When tetradymite-type Sb₂SeTe₂ is calculated with optPBE-vdW, the cell volume V (hexagonal axes, 15 atoms) is 488.1 Å³ and the volume per atom is 32.54 Å³. We ran DFT (PBEsol) on ordered Mg₀.₅Cd₀.₅Al₀.₅Ga₁.₅O₄ (space group No. 160) and found that its cell volume V (hexagonal axes) is 452.3 Å³ and its number of atoms in the cell is 42. We ran vdW-DF on NbMoSe₄ (space group No. 6) and found that its cell volume V is 145.1 Å³ and its number of formula units Z is 1. We ran vdW-DF-cx on Mo₂Al (space group No. 194) and found that its cell volume V is 90.57 Å³ and its number of formula units Z is 2. When Co₃Cu (space group No. 164) is calculated with DFT (PBEsol), the cell volume V (Z = 2) is 84.65 Å³ and the volume per atom is 10.58 Å³. We ran r2SCAN+rVV10 on K₂LiInAs₂ (space group No. 64) and found that its cell volume V is 1262 Å³, its number of atoms in the cell is 48 and its volume per atom is 26.29 Å³. When Ag₂GeSeS₂ (space group No. 9) is calculated with r2SCAN meta-GGA, the cell volume V (24 atoms) is 560.6 Å³. When NbWMo₂ (space group No. 44) is calculated with r2SCAN meta-GGA, the cell volume V (Z = 2) is 129.7 Å³. We ran DFT (PBEsol) on Nb2VCr (space group P4/mmm) and found that its cell volume V (Z = 1) is 59.24 Å³ and its volume per atom is 14.81 Å³. We ran DFT (PBE) on B11 TiAg (space group P4/nmm) and found that its cell volume V (Z = 2) is 69.96 Å³. We ran r2SCANh on chalcopyrite ZnSiAs₂ and found that its cell volume V (16 atoms) is 342.2 Å³. When K₄Cu₂Fe₄O₉ (space group No. 5) is calculated with r2SCAN meta-GGA, the cell volume V is 639.5 Å³ and the number of atoms in the cell is 38.